Calculated properties

formula	space group	functional	density [g/cm³]	energy above competing phases [meV/atom]	states at Fermi level [per eV per atom]
Ba2Hg	I4/mmm, no. 139	GGA-PBEsol	6.19	-12	1.05